DFT results

K₂GdF₅ (No. 62) was studied in r²SCAN, where its CV at 50 K equals 46.4 J/(mol K), its CV at 100 K equals 107.2 J/(mol K), its CV at 200 K equals 163.2 J/(mol K), its CV at 298 K equals 180.8 J/(mol K), its CV at 600 K equals 194.4 J/(mol K) and its CV at 1000 K equals 197.6 J/(mol K). Within r²SCAN, palladium diselenide (PdSe2) (No. 205) is found to have a CV at 50 K of 29.7 J/(mol K), a CV at 100 K of 55.5 J/(mol K), a CV at 200 K of 69.0 J/(mol K), a CV at 298 K of 72.0 J/(mol K), a CV at 600 K of 74.1 J/(mol K) and a CV at 1000 K of 74.7 J/(mol K). AgCuF₄ (No. 14) was studied in r²SCAN, where its CV at 50 K equals 33.0 J/(mol K), its CV at 100 K equals 73.2 J/(mol K), its CV at 200 K equals 115.2 J/(mol K), its CV at 298 K equals 131.4 J/(mol K), its CV at 600 K equals 144.6 J/(mol K) and its CV at 1000 K equals 147.6 J/(mol K). double perovskite Sr₂MgOsO₆ was studied in r²SCAN, where its CV at 50 K equals 40 J/(mol K), its CV at 100 K equals 93 J/(mol K), its CV at 200 K equals 163 J/(mol K), its CV at 298 K equals 199 J/(mol K), its CV at 600 K equals 234 J/(mol K) and its CV at 1000 K equals 243 J/(mol K). Within r²SCAN, Ca₄Nb₂O₉ (No. 14) is found to have a CV at 50 K of 39 J/(mol K), a CV at 100 K of 123 J/(mol K), a CV at 200 K of 238 J/(mol K), a CV at 298 K of 296 J/(mol K), a CV at 600 K of 350 J/(mol K) and a CV at 1000 K of 364 J/(mol K). Within r²SCAN, potassium metatitanate (K2TiO3) (No. 63) is found to have a CV at 50 K of 30.0 J/(mol K), a CV at 100 K of 66.0 J/(mol K), a CV at 200 K of 103.2 J/(mol K), a CV at 298 K of 121.8 J/(mol K), a CV at 600 K of 141.0 J/(mol K) and a CV at 1000 K of 146.4 J/(mol K). Within r²SCAN, AgAlSi₃O₈ (No. 2) is found to have a CV at 50 K of 43 J/(mol K), a CV at 100 K of 88 J/(mol K), a CV at 200 K of 159 J/(mol K), a CV at 298 K of 207 J/(mol K), a CV at 600 K of 277 J/(mol K) and a CV at 1000 K of 306 J/(mol K). TlCl₂ (No. 88) was studied in r2SCAN+rVV10, where its CV at 50 K equals 41.7 J/(mol K), its CV at 100 K equals 57.9 J/(mol K), its CV at 200 K equals 69.0 J/(mol K), its CV at 298 K equals 72.0 J/(mol K), its CV at 600 K equals 74.1 J/(mol K) and its CV at 1000 K equals 74.7 J/(mol K). Within r²SCAN, MgZnSi₂P₄ (No. 82) is found to have a CV at 50 K of 28.0 J/(mol K), a CV at 100 K of 73.6 J/(mol K), a CV at 200 K of 137.6 J/(mol K), a CV at 298 K of 165.6 J/(mol K), a CV at 600 K of 190.4 J/(mol K) and a CV at 1000 K of 196.0 J/(mol K). MnPtPaO₆ (No. 15) was studied in r²SCAN, where its CV at 50 K equals 27.9 J/(mol K), its CV at 100 K equals 68.4 J/(mol K), its CV at 200 K equals 135.9 J/(mol K), its CV at 298 K equals 172.8 J/(mol K), its CV at 600 K equals 208.8 J/(mol K) and its CV at 1000 K equals 218.7 J/(mol K). Ir₄Si₅ (No. 11) was studied in r²SCAN, where its CV at 50 K equals 42.3 J/(mol K), its CV at 100 K equals 99.9 J/(mol K), its CV at 200 K equals 167.4 J/(mol K), its CV at 298 K equals 194.4 J/(mol K), its CV at 600 K equals 216.0 J/(mol K) and its CV at 1000 K equals 221.4 J/(mol K). Within r2SCAN+rVV10, Ge₂Te₃ (No. 162) is found to have a CV at 50 K of 63.5 J/(mol K), a CV at 100 K of 98.0 J/(mol K), a CV at 200 K of 116.5 J/(mol K), a CV at 298 K of 120.5 J/(mol K), a CV at 600 K of 123.5 J/(mol K) and a CV at 1000 K of 124.5 J/(mol K). Hg₂CdSe₃ (No. 9) was studied in r2SCAN+rVV10, where its CV at 50 K equals 76.2 J/(mol K), its CV at 100 K equals 117.6 J/(mol K), its CV at 200 K equals 139.8 J/(mol K), its CV at 298 K equals 145.2 J/(mol K), its CV at 600 K equals 148.8 J/(mol K) and its CV at 1000 K equals 149.4 J/(mol K). GaAl4Sb5 (Imm2) was studied in r2SCAN+rVV10, where its CV at 50 K equals 78 J/(mol K), its CV at 100 K equals 144 J/(mol K), its CV at 200 K equals 208 J/(mol K), its CV at 298 K equals 229 J/(mol K), its CV at 600 K equals 244 J/(mol K) and its CV at 1000 K equals 247 J/(mol K). Within r2SCAN+rVV10, In(TeO₃)Cl (No. 14) is found to have a CV at 50 K of 28.8 J/(mol K), a CV at 100 K of 64.8 J/(mol K), a CV at 200 K of 103.8 J/(mol K), a CV at 298 K of 121.8 J/(mol K), a CV at 600 K of 141.0 J/(mol K) and a CV at 1000 K of 146.4 J/(mol K). Cu₄CrSe₄ (No. 121) was studied in r²SCAN, where its CV at 50 K equals 80.1 J/(mol K), its CV at 100 K equals 155.7 J/(mol K), its CV at 200 K equals 202.5 J/(mol K), its CV at 298 K equals 214.2 J/(mol K), its CV at 600 K equals 221.4 J/(mol K) and its CV at 1000 K equals 223.2 J/(mol K).